Crystal; Space group; Functional; Small-sphere absorption in water over the 400–700 nm range [μm²/μm³]; Small-sphere absorption in water over the 700–1350 nm range [μm²/μm³]
Ca3Pt2Au; Cmmm, #65; r2SCAN; 29; 4.5
TaCo2Rh; P4/mmm, #123; r2SCAN; 6.4; 2.3